Calculated properties

* As4Te3 (R-3m): r2SCAN+rVV10 V/N 26.0 Å³/atom
* TaNi5Zn4 (P4/mmm): r²SCAN V/N 12.1 Å³/atom